First-principles data

With r2SCAN+rVV10, we obtain for SnCsCl3 (R3c) a net magnetic moment of 0.00 μB/formula unit.

Calculations on MgAg3In3 (R3m) with r2SCAN meta-GGA yield a net moment of 0.00 μB per formula unit.

With DFT (PBEsol), we obtain for RhLi3O4 (I4/mmm) (remark: another spin order may be lower) a total spin moment per formula unit of 1.98 μB.

Calculations on LuLiO2 (I41/amd) with r2SCAN+D3 yield a magnetic moment per formula unit of 0.00 μB.

Calculations on Fe3MnBaO7 (Cc) with r2SCAN+U yield a magnetic moment of 0.00 μB/formula unit.

Calculations on CuIn3P2S2 (P-4m2) with r2SCAN+rVV10 yield a magnetic moment of 0.00 μB/formula unit.

Calculations on Pa3LiO8 (I4/mmm) with r2SCAN meta-GGA yield a total magnetic moment of 0.00 μB per formula unit.

With DFT (PBEsol), we obtain for BiMn (P63/mmc) a magnetic moment of 3.36 μB per formula unit.

With r2SCAN meta-GGA, we obtain for Ni2Ge2P (P21/m) a magnetic moment of 0.00 μB per formula unit.

Calculations on Ag4Lu (I4/m) with r2SCAN meta-GGA yield a total magnetic moment of 0.00 μB/formula unit.

With r2SCAN meta-GGA, we obtain for Co2Pt9Zn (P4/mmm) a net magnetic moment of 5.86 μB per formula unit.

With r2SCAN meta-GGA, we obtain for SnNiLi (P63/mmc) a total magnetic moment per formula unit of 0.00 μB.

With r2SCAN meta-GGA, we obtain for Ti2Ge (P-62m) a net magnetic moment of 0.00 μB per formula unit.

With r2SCAN+rVV10, we obtain for PbInFe2 (Imm2) (remark: another spin order may be lower) a total magnetic moment of 4.99 μB/formula unit.

With r2SCAN meta-GGA, we obtain for Sn2CaSrO6 (R-3) a magnetic moment of 0.00 μB/formula unit.

With LC-ωPBE, we obtain for wolframite-type MnMoO4 (P2/c) (remark: other calculations of this phase find no net moment) a total spin moment of 5.00 μB/formula unit.

With r2SCAN meta-GGA, we obtain for Na3Mg2NbO6 (C2/m) a total spin moment of 0.00 μB/formula unit.

With r2SCAN+rVV10, we obtain for SnZrNa2S4 (P2/c) a total spin moment of 0.00 μB/formula unit.

With r2SCAN+rVV10, we obtain for Rb2GeSbS4I (P21) a magnetic moment of 0.00 μB per formula unit.

With r2SCAN meta-GGA, we obtain for Pd3Ni7 (C2/m) a net magnetic moment of 6.65 μB/formula unit.

Calculations on columbite Nb2CoO6 with HSEsol yield a total spin moment of 3.00 μB/formula unit.

With HSE06 hybrid DFT, we obtain for Pb3LiSiSe4Br3 (P63) a net magnetic moment of 0.00 μB per formula unit.

Calculations on SmCsS2 (R-3m) with r2SCAN meta-GGA (remark: 4f moments left out) yield a net moment of 0.00 μB/formula unit.

Calculations on Ta4C3S2 (R3m) with r2SCAN meta-GGA yield a net magnetic moment per formula unit of 0.00 μB.

With r2SCAN meta-GGA, we obtain for Mn3PtGa2 (P-6m2) a total spin moment of 0.00 μB per formula unit.

Calculations on Pb2FeTaO6 (I4mm) with HSE06 hybrid DFT yield a net magnetic moment per formula unit of 0.00 μB.

Calculations on GaCuMn2 (P4/mmm) with TM (remark: other calculations of this phase find no net moment) yield a net magnetic moment of 5.71 μB per formula unit.

Calculations on CaIBr (I4/m) with r2SCAN meta-GGA yield a total magnetic moment of 0.00 μB/formula unit.

Calculations on Mn2RbF7 (Cmmm) with r2SCAN meta-GGA yield a magnetic moment of 0.00 μB per formula unit.

Calculations on half-Heusler ScPdSb (F-43m) with r2SCAN+rVV10 yield a net magnetic moment of 0.00 μB per formula unit.

Calculations on LaScB2O6 (R-3) with HSE06 hybrid DFT yield a total spin moment per formula unit of 0.00 μB.

Calculations on Ni5Pt2Mn3 (Pmmm) with HSE06 hybrid DFT (remark: another spin order may be lower) yield a magnetic moment of 17.37 μB/formula unit.